Simulation summary

We ran r2SCAN meta-GGA on Ti2TaC3 (space group P-3m1) and found that its cell volume V is 63.15 Å³, its number of formula units Z is 1 and its volume per atom is 10.52 Å³.
We ran DFT-LDA on Pt5Zn (space group P4/mmm) and found that its cell volume V (6 atoms) is 86.86 Å³.
When tetragonal Hg₂CrMoF₆ (space group I4/mmm, tetragonal) is calculated with DFT (PBE), the cell volume V is 564.8 Å³ and the number of formula units Z is 2.
When Ni3Sb2Te2 (space group Cm) is calculated with r2SCAN meta-GGA, the cell volume V (Z = 2) is 277.5 Å³.